Compound & Symmetry & Case & Theory & Result \\
\hline
Zr$_2$HfS$_2$Se$_4$ & P3m1 & +1.5% (0001) biaxial strain & rev-vdW-DF2 & optical transition energy (median) 2.674 eV; strain energy 4.494 meV/atom; average in-plane stress (tensile positive) 2.013 GPa \\
BaSrSb$_2$O$_6$ & Cm & - & HSE06+BSE & optical transition energy (median) 5.707 eV \\
Y$_2$C$_3$N$_6$ & C2/m & - & DFT-HSE06 & optical transition energy (median) 8.247 eV \\
beryllium telluride & P4$_2$/mnm & - & DFT-HSE06 & optical transition energy (median) 6.006 eV \\
scheelite-type lutetium orthovanadate & I4$_1$/a & - & DFT-PBEsol & optical transition energy (median) 6.589 eV \\
In$_2$AlGaS$_4$ & P1 & lattice parameters set to In$_2$AlGaSe$_4$ values & DFT-PBEsol & optical transition energy (median) 3.934 eV \\
bismuth selenobromide & P2$_1$/m & - & r2SCAN+D3(BJ) & optical transition energy (median) 4.308 eV \\
strontium aluminum tantalate & P4/mmm & P4/mmm ordering, 67% unlike pairs & DD-RSH-CAM & optical transition energy (median) 12.07 eV \\
InSO3H & #2 & on the lattice of InSeO3H & DFT-PBEsol & optical transition energy (median) 6.819 eV \\
BiTaO4 & C2 & - & HSE06+BSE & optical transition energy (median) 5.851 eV \\
lanthanum sulfide & P2$_1$/m & - & GW (G0W0@r2SCAN) & optical transition energy (median) 6.343 eV \\
ZnIn$_2$SnSb$_4$ & Fmm2 & - & DFT-r2SCAN & optical transition energy (median) 2.756 eV \\